| formula | space group | functional | remark | lower wavelength bound of a waveguide's anomalous-dispersion regime [nm] |
|---|---|---|---|---|
| Ga3Al6Sb5As4 | No. 5 | MPB, on r²SCAN+rVV10 with the gap of HSE06 | the shortest wavelength that was tried | 798 |